Calculated properties

C2H10N2Nd2O16S4 [P-1] by r2SCAN+rVV10 → density-of-states mass md* for holes 13 m₀, effective density of states in the valence band at 300 K 1.1e+21 cm^-3, energy separation between the two highest valence bands 0.00 eV
Sn2O3 [C2/m] by r2SCAN+rVV10 → density-of-states mass md* for holes 3.6 m₀, effective density of states in the valence band at 300 K 1.7e+20 cm^-3, energy separation between the two highest valence bands 0.76 eV
AuS2Br [C2221] by r2SCAN+rVV10 → density-of-states mass md* for holes 4.9 m₀, effective density of states in the valence band at 300 K 2.7e+20 cm^-3, energy separation between the two highest valence bands 0.11 eV
KTl2VO4 [Pmn21] by r2SCAN+rVV10 → density-of-states mass md* for holes 2.4 m₀, effective density of states in the valence band at 300 K 9.4e+19 cm^-3, energy separation between the two highest valence bands 0.64 eV
CaV2O2F8 [C2/m] by r2SCAN+rVV10 → density-of-states mass md* for holes 11 m₀, effective density of states in the valence band at 300 K 8.9e+20 cm^-3, energy separation between the two highest valence bands 0.00 eV
lüneburgite (Mg3[BPO4(OH)3]2·6H2O) by r2SCAN+rVV10 → density-of-states mass md* for holes 12 m₀, effective density of states in the valence band at 300 K 9.8e+20 cm^-3, energy separation between the two highest valence bands 0.01 eV
C15H10AgN5O4 [P21] by r2SCAN+rVV10 → density-of-states mass md* for holes 8.5 m₀, effective density of states in the valence band at 300 K 6.2e+20 cm^-3, energy separation between the two highest valence bands 0.00 eV
KNbOCl4 [C2] by r2SCAN+rVV10 → density-of-states mass md* for holes 13 m₀, effective density of states in the valence band at 300 K 1.1e+21 cm^-3, energy separation between the two highest valence bands 0.00 eV
C8H20Cl4N2Pb [P21/c] by r2SCAN+rVV10 → density-of-states mass md* for holes 1.2 m₀, effective density of states in the valence band at 300 K 3.4e+19 cm^-3, energy separation between the two highest valence bands 0.86 eV
C2H4NaO6P [P2/c] by r2SCAN+rVV10 → density-of-states mass md* for holes 13 m₀, effective density of states in the valence band at 300 K 1.2e+21 cm^-3, energy separation between the two highest valence bands 0.00 eV
RbCl5 [Cm] by r2SCAN+rVV10 → density-of-states mass md* for holes 2.9 m₀, effective density of states in the valence band at 300 K 1.2e+20 cm^-3, energy separation between the two highest valence bands 0.31 eV
BeH2Br2 [C2/c] by r2SCAN+rVV10 → density-of-states mass md* for holes 6.8 m₀, effective density of states in the valence band at 300 K 4.5e+20 cm^-3, energy separation between the two highest valence bands 0.01 eV